Calculated properties

r2SCAN+U run on BaMo8O24Sr7 [P2] finished: DOS effective mass md* of the conduction band = 6.0 m_e, effective density of states for electrons at room temperature = 3.7e+20 cm^-3, splitting between the lowest CB and the next like-spin CB = 0.00 eV, mh = 2.0 m_e, m*_DOS,h = 4.0 m_e, effective density of states in the valence band at room temperature = 2e+20 cm^-3
r2SCAN+U run on LiAc2CoO6 [I4/mmm] finished: DOS effective mass md* of the conduction band = 3.7 m_e, effective density of states for electrons at room temperature = 1.8e+20 cm^-3, splitting between the lowest CB and the next like-spin CB = 0.29 eV, mh = 2.7 m_e, m*_DOS,h = 7.8 m_e, effective density of states in the valence band at room temperature = 5.4e+20 cm^-3
r2SCAN run on H8LaN4Rb [C2/c] finished: DOS effective mass md* of the conduction band = 0.50 m_e, effective density of states for electrons at room temperature = 8.9e+18 cm^-3, energy offset of the second conduction band from the first = 1.33 eV, mh = 3.4 m_e, m*_DOS,h = 3.1 m_e, effective density of states in the valence band at room temperature = 1.4e+20 cm^-3
r2SCAN+rVV10 run on caesium guanidinate (CH4CsN3) [Pnma] finished: DOS effective mass md* of the conduction band = 7.2 m_e, effective density of states for electrons at room temperature = 4.9e+20 cm^-3, energy offset of the second conduction band from the first = 0.00 eV, mh = 2.7 m_e, m*_DOS,h = 4.0 m_e, effective density of states in the valence band at room temperature = 2e+20 cm^-3